Simulation summary

Compound  Symmetry  Method  Result
Ca2TaO3  Immm, no. 71  r2SCAN  volume of the conventional unit cell 147.7 Å³; number of atoms in the cell 12
LiK2BiBr6  R3, no. 146  PET-MAD-S 1.6 (machine-learned potential)  unit cell volume (hexagonal axes) 979.6 Å³; number of atoms in the cell 30; volume per atom 32.65 Å³
Hf5Sb4  P63/mcm  r2SCAN  cell volume 389.0 Å³; number of atoms in the cell 18
PtNiCu3Al5  P4mm, no. 99  PBEsol  volume of the conventional unit cell 129.2 Å³; number of atoms in the cell 10
B2 HfPt  Pm-3m  PBE  cell volume 36.89 Å³; number of atoms in the cell 2; volume per atom 18.44 Å³
GeSe  I4/mmm  rev-vdW-DF2  cell volume V (Z = 4) 193.4 Å³; volume per atom 24.17 Å³
MgBe4CN2  R-3m, no. 166  PBE  cell volume (hexagonal axes) 177.1 Å³; number of atoms in the cell 24
Sn9C  Cm, no. 8  PBE  unit-cell volume 644.7 Å³; number of atoms in the cell 20
Nb5Mn  P4/mmm, no. 123  HSE06  conventional cell volume 99.69 Å³; number of atoms in the cell 6; volume per atom 16.61 Å³
HgGa2S4 (mercury thiogallate)  C2, no. 5  PET-MAD-S 1.6+D3(BJ) (machine-learned potential)  unit cell volume 313.2 Å³; number of formula units Z 2; volume per atom 22.37 Å³
CrTiTaC3  Imm2  SevenNet-0 (machine-learned potential)  unit cell volume 121.9 Å³; number of formula units Z 2
RbAgO  I4/mmm, no. 139  PBEsol  unit cell volume 572.3 Å³; number of atoms in the cell 24; volume per atom 23.84 Å³